Simulation summary

## LaBiRuAlO6 [R3], external pressure of 6 GPa
r²SCAN results
frequency of the lowest Γ-point optical mode (negative values denote imaginary frequencies): -873.4 cm-1

## Ta4AlW5 [P4/mmm], +0.5% biaxial strain in the (001) plane
PBEsol results
frequency of the lowest Γ-point optical mode (negative values denote imaginary frequencies): 47.92 cm-1

## TiMoRuPt [Pmmm]
PET-MAD-S 1.6 (machine-learned potential) results
frequency of the lowest Γ-point optical mode (negative values denote imaginary frequencies): 78.48 cm-1

## KNa2Au3P2 [R-3m], +3% shear strain between [1-100] and [0001]
PBEsol results
frequency of the lowest Γ-point optical mode (negative values denote imaginary frequencies): 34.97 cm-1

## ordered Cs0.5K0.5NaTe [P4mm], -1.2% isotropic strain within the (110) plane
r²SCAN results
frequency of the lowest Γ-point optical mode (negative values denote imaginary frequencies): 50.60 cm-1

## IrAlF6 [R-3]
PET-OMat-S (machine-learned potential) results
frequency of the lowest Γ-point optical mode (negative values denote imaginary frequencies): 145.6 cm-1

## Nb3AlCN [P-3m1]
PET-OMAD-S (machine-learned potential) results
frequency of the lowest Γ-point optical mode (negative values denote imaginary frequencies): 61.91 cm-1

## PtTiTe3S [P3m1]
r2SCAN+D3(BJ) results
frequency of the lowest Γ-point optical mode (negative values denote imaginary frequencies): 30.09 cm-1

## Cd4SSe3 [Pm], -1.6% biaxial strain in the (001) plane
PBEsol results
frequency of the lowest Γ-point optical mode (negative values denote imaginary frequencies): 30.84 cm-1

## TaNb6Pd [I4/mmm]
PET-MAD-S 1.6 (machine-learned potential) results
frequency of the lowest Γ-point optical mode (negative values denote imaginary frequencies): 98.22 cm-1

## fluorite-type PtSn2, +1% isotropic strain within the (111) plane
PET-OMAD-S (machine-learned potential) results
frequency of the lowest Γ-point optical mode (negative values denote imaginary frequencies): 123.5 cm-1

## K3H2F [Immm]
r²SCAN results
frequency of the lowest Γ-point optical mode (negative values denote imaginary frequencies): 95.80 cm-1
mean electronic dielectric constant ε∞: 2.352
static refractive index n(0) averaged over directions: 1.534

## CoTeI [Pmmn]
rVV10 results
frequency of the lowest Γ-point optical mode (negative values denote imaginary frequencies): 51.33 cm-1

## wurtzite Si0.5Ge0.5 [P63mc]
HSE06 results
frequency of the lowest Γ-point optical mode (negative values denote imaginary frequencies): 77.05 cm-1

## BeTe [P-3m1]
rev-vdW-DF2 results
frequency of the lowest Γ-point optical mode (negative values denote imaginary frequencies): 37.76 cm-1
orientation-averaged phonon thermal conductivity at room temperature: 17.89 W m-1 K-1
lattice thermal conductivity perpendicular to the c axis at room temperature: 25.77 W m-1 K-1
direction-averaged lattice contribution to the thermal conductivity at room temperature with every element isotopically pure: 19.32 W m-1 K-1

## GaBAs2 [R3m], external pressure of 5 GPa
PBEsol results
frequency of the lowest Γ-point optical mode (negative values denote imaginary frequencies): 76.00 cm-1

## MgHg2Te3 [Imm2]
PBEsol+D3(BJ) results
frequency of the lowest Γ-point optical mode (negative values denote imaginary frequencies): 19.49 cm-1

## La2TeSeH2 [P-6m2]
PET-OMat-S (machine-learned potential) results
frequency of the lowest Γ-point optical mode (negative values denote imaginary frequencies): 82.79 cm-1

## TiTa2Nb3N6 [P3m1]
PBEsol results
frequency of the lowest Γ-point optical mode (negative values denote imaginary frequencies): 73.77 cm-1
phonon contribution to the basal-plane electrical resistivity at room temperature: 29.03 μΩ cm
c-axis ρe-ph at room temperature: 99.52 μΩ cm
e-ph coupling constant: 0.226
average distance an electron travels between collisions at room temperature: 10.37 nm

## lime (CaO), under uniaxial strain of -1.5% in the [110] direction
PBEsol results
frequency of the lowest Γ-point optical mode (negative values denote imaginary frequencies): 264.6 cm-1

## CdY2PbO6 [R3]
r²SCAN results
frequency of the lowest Γ-point optical mode (negative values denote imaginary frequencies): 103.5 cm-1

## Ca2CuSi [Amm2]
PET-OMAD-S (machine-learned potential) results
frequency of the lowest Γ-point optical mode (negative values denote imaginary frequencies): 93.46 cm-1

## ScSI [R-3m]
rev-vdW-DF2 results
frequency of the lowest Γ-point optical mode (negative values denote imaginary frequencies): 51.64 cm-1

## Ti2VAlC2 [P3m1]
MACE-MPA-0 (machine-learned potential) results
frequency of the lowest Γ-point optical mode (negative values denote imaginary frequencies): 72.13 cm-1

## HfPt2S2Se4 [Cm]
PET-OMAD-S+D3(BJ) (machine-learned potential) results
remark: doubtful: it relaxed to a cell whose proportions differ from the given one's by over 8%
frequency of the lowest Γ-point optical mode (negative values denote imaginary frequencies): 35.58 cm-1

## In5GaAsPSb4 [Cm], under uniaxial strain of +1% in the [100] direction
BEEF-vdW results
frequency of the lowest Γ-point optical mode (negative values denote imaginary frequencies): 29.75 cm-1

## MgLiCuSnS4 [I-4]
r²SCAN results
frequency of the lowest Γ-point optical mode (negative values denote imaginary frequencies): 83.36 cm-1

## SnTiO3 [P21/m]
PBEsol results
frequency of the lowest Γ-point optical mode (negative values denote imaginary frequencies): 47.32 cm-1
mean electronic dielectric constant ε∞: 6.110
static refractive index n(0) averaged over directions: 2.472

## Na2MoO2Se2 [C2/c], fixed Na2MoO2S2 cell
r²SCAN results
frequency of the lowest Γ-point optical mode (negative values denote imaginary frequencies): 26.22 cm-1

## Sr2Ge [Fm-3m]
AM05 results
frequency of the lowest Γ-point optical mode (negative values denote imaginary frequencies): 120.3 cm-1

## NiWS4 [P2/c]
HSE06 results
frequency of the lowest Γ-point optical mode (negative values denote imaginary frequencies): -86.64 cm-1

## WO2Cl2 [Pmc21], -3% isotropic strain within the (100) plane
rVV10 results
frequency of the lowest Γ-point optical mode (negative values denote imaginary frequencies): 23.74 cm-1